First-principles data

r2SCAN gives Ga7P2Bi2Sb3 in R3m (at 6 GPa) a change in cell volume of -8.463 %. r2SCAN gives Sn5SSe3Te in No. 107 (pressure: 1.5 GPa) a change in cell volume of -3.480 %. PBEsol predicts that CrTi2HfN4 in No. 160 (pressure: 2 GPa) has a change in cell volume of -0.688 %. r²SCAN+D3(BJ) predicts that ZrSn3S5Te3 in No. 156 (pressure: 1.5 GPa) has a change in cell volume of -4.492 %. r2SCAN predicts that GaAlBAs3 in No. 156 (pressure: 5 GPa) has a change in cell volume of -5.124 %. r2SCAN gives GaAlN2 in No. 115 (pressure: 5 GPa) a change in cell volume of -2.323 %.